Computed values

## orthorhombic AgBiSb2Te4 [Cmmm]
PBEsol results
remark: doubtful
ΔE vs. I4/mmm order: -19.04 meV per atom